Task: estimate the DFT (r2SCAN) result for Pt₃In₂S₂ in R3̄m, #166.
Answer: unit cell volume (hexagonal axes, 21 atoms) 406.6 Å³

Q: What does PET-OMat-S (machine-learned potential) give for CoNiCu in Imm2, #44?
A: The cell volume is 66.77 Å³, the number of formula units Z is 2 and the volume per atom is 11.13 Å³.

Q: What does r²SCAN+D3(BJ) give for C₁₄H₁₄Cl₂N₂OZn in P1̄, #2?
A: The cell volume (68 atoms) is 718.2 Å³.

Q: What does CHGNet 0.3.0 (machine-learned potential) give for LiAgSn₂ in P3̄m1, #164?
A: The unit cell volume (4 atoms) is 98.85 Å³ and the volume per atom is 24.71 Å³.

Q: What does r²SCAN-L give for AgInSe₂ in R3̄m, #166?
A: The unit cell volume (hexagonal axes, 12 atoms) is 274.5 Å³.

Task: estimate the DFT (r2SCAN) result for Zn₅Se₂Te₃ in R3m, #160.
Answer: unit cell volume (hexagonal axes) 786.0 Å³ and number of formula units Z 3

Task: estimate the MACE-MPA-0 (machine-learned potential) result for MoAl₁₂ in Im3̄, #204.
Answer: conventional cell volume 427.2 Å³ and number of formula units Z 2

Task: estimate the DFT (r2SCAN) result for La₂Cu₂Al₃Ga₃ in C2, #5.
Answer: unit-cell volume 384.3 Å³ and number of atoms in the cell 20